1. Al2Co2Ti in I4/mmm: SCAN+rVV10 (remark: doubtful: it relaxed to a cell whose proportions differ from the given one's by over 8%) cell volume V 134.0 Å³, number of atoms in the cell 10